Simulation summary

- La3Ni2In7 in Cmmm, orthorhombic: r²SCAN calculated band gap 0.00 eV
- BiGaV2S6 in P21/m, monoclinic: r2SCAN+rVV10 calculated band gap 0.30 eV
- TiSn2S2Te2Se2 in C2/m, monoclinic, ε_biax = -3% in the (100) plane, all other strains zero: r2SCAN+D3(BJ) calculated band gap 0.00 eV
- Ag2ZnSnTeS3 in Cm, monoclinic: r2SCAN+rVV10 calculated band gap 0.33 eV
- MoAs2 in P-6m2: PBEsol calculated band gap 0.00 eV; vs measured: MoAs2 (C2/m): band gap 0 eV (a metal, no gap)
- VMn2Al in Fm-3m: BLYP (remark: doubtful) calculated band gap 0.00 eV
- Zr3Ta2C5 in C2/m: HSE06 calculated band gap 0.00 eV
- FeSbO2 in R-3m: HSE06 calculated band gap 0.00 eV
- BClBrI in P21/m, +0.5% biaxial strain in the (010) plane: evGW0@r2SCAN calculated band gap 6.70 eV
- Na2Mo4O13 in P-1, triclinic: HSE06 calculated band gap 3.36 eV
- Be5Pd in F-43m, cubic: PBEsol calculated band gap 0.00 eV
- PbGe3Te4 in Pm, monoclinic: SCAN0 (remark: doubtful: the cells may differ in a second way, such as a distortion that only some of them made, so their differences needn't come from the stated change) calculated band gap 1.56 eV
- CrMo2Te2Se4 in Pc, monoclinic: r2SCAN+rVV10 calculated band gap 0.00 eV
- CdMg3S2Te2 in Pm, monoclinic, -0.75% isotropic strain within the (001) plane: r²SCAN calculated band gap 1.46 eV
- MgHfO3 (magnesium hafnate) in R3c, rhombohedral: HSE06 calculated band gap 6.93 eV
- RbLaPo2 in R-3m, rhombohedral: HSE06 calculated band gap 1.94 eV
- Fe3Co5 in I4/mmm: PBEsol+DMFT calculated band gap 0.00 eV
- BiAlO3 in R-3: HSE06 calculated band gap 4.11 eV
- Mg4SnGe11Se24 in P2, monoclinic: HSE06 calculated band gap 1.57 eV
- RhCo5Ni in R3m: N12 calculated band gap 0.00 eV
- C7H3N2O6Rb in C2/c, monoclinic: HSE06 calculated band gap 3.27 eV
- AgPuH2Br8 in P-1: HSE06 calculated band gap 0.81 eV
- zinc-blende boron nitride: B3LYP calculated band gap 6.54 eV; vs measured: band gap 6.4 eV (zincblende, 300 K, indirect)
- CsCrO3(OH) in P21/c: HSE06 calculated band gap 4.38 eV